Simulation summary

| crystal | space group | experiment | method | result |
|---|---|---|---|---|
| Nb2C | P-3m1 | Nb2C (phase not stated): heat capacity = 14.48 cal/(mol K) (298 K) | a learned potential, quasi-harmonic to first order, at constant pressure, without any electrons' part, on a structure that the potential relaxed and DFT didn't | constant-pressure heat capacity at 300 K from a machine-learning potential 58.8 J/(mol K) |
| ScTi₄N₅ (scandium titanium nitride) | Immm | - | r2SCAN, harmonic | upper-to-lower edge frequency ratio of the lowest phonon band gap (r2SCAN, 1 if no gap) 1.09; vibrational zero-point energy at the r²SCAN level 73.2 meV/atom; lattice vibrational entropy (r2SCAN, T = 298 K) 150 J/(mol K) |